Task: estimate the r2SCAN result for Co1 Ni1 in #221.
Answer: net magnetic moment 2.67 μB/formula unit

Q: What does r²SCAN+rVV10 give for Bi2 I1 In1 Se4 in #12?
A: The net magnetic moment is 0.00 μB per formula unit.

Task: estimate the r²SCAN+rVV10 result for strontium hexafluorophosphate in #115.
Answer: magnetic moment 0.00 μB/formula unit

Task: estimate the r2SCAN result for Cr1 Pt7 in #139 (remark: another spin order may be lower).
Answer: net moment 3.04 μB/formula unit

Q: What does PBE give for O3 Pt2 Rb1 in #166?
A: The net moment is 0.00 μB/formula unit.

Task: estimate the r²SCAN+rVV10 result for PdPtSe2 in Pmmm.
Answer: net magnetic moment 0.00 μB per formula unit

Task: estimate the PBE result for Be1 N2 Zr1 in #156.
Answer: magnetic moment 0.00 μB/formula unit

Task: estimate the r²SCAN+rVV10 result for KCu4P2 in P63/mmc.
Answer: net magnetic moment 0.00 μB/formula unit

Task: estimate the r2SCAN result for B1 Co1 Fe1 in #46.
Answer: net magnetic moment 3.7 μB per formula unit

Task: estimate the vdW-DF-cx result for CuCo3PtNi3 in P-4m2 (remark: another spin order may be lower).
Answer: magnetic moment 7.11 μB per formula unit

Q: What does AM05 give for Ti3Co4 in I4/mmm (remark: another spin order may be lower)?
A: The net moment is 4.32 μB/formula unit.

Q: What does r2SCAN give for Br3 Cs1 Nb1 in #194?
A: The net magnetic moment is 0.00 μB per formula unit.

Q: What does PBE give for B1 Hf9 Mn4 in #194 (remark: another spin order may be lower)?
A: The net magnetic moment is 0.92 μB per formula unit.

Task: estimate the r²SCAN+rVV10 result for Cu2 Si2 Zr1 in #139.
Answer: net moment 0.00 μB/formula unit

Q: What does r²SCAN+rVV10 give for As1 Li1 Mo2 S3 in #6?
A: The total spin moment is 0.00 μB per formula unit.

Task: estimate the r2SCAN result for Bi11 Cu12 Gd1 S36 Sr12 in #6 (remark: the magnetic order is undecided).
Answer: magnetic moment 7.00 μB/formula unit

Q: What does r2SCAN give for B2 Fe7 Zr3 in #166?
A: The magnetic moment is 0.00 μB per formula unit.

Q: What does PBEsol give for rutile-type zirconium(IV) oxide?
A: The magnetic moment per formula unit is 0.00 μB.

Q: What does rVV10 give for Hf2VTe6 in C2/m (remark: other calculations of this phase find no net moment)?
A: The magnetic moment per formula unit is 1.62 μB.

Q: What does SCAN+rVV10 give for Cl6 Tl2 V1 in #225 (remark: another spin order may be lower)?
A: The total magnetic moment is 1.00 μB per formula unit.

Q: What does r2SCAN give for Al6 Os4 Si1 Zn1 in #5?
A: The net magnetic moment is 0.00 μB/formula unit.

Q: What does r²SCAN+U+rVV10 give for Sr2Co2O5 in Pnma (remark: the magnetic order is undecided)?
A: The total magnetic moment is 1.60 μB/formula unit.

Task: estimate the r2SCAN result for Mn3 Nb2 V1 in #194.
Answer: net magnetic moment 0.00 μB per formula unit

Task: estimate the r²SCAN+rVV10 result for F6 Li1 Nb1 V1 in #102.
Answer: magnetic moment per formula unit 0.00 μB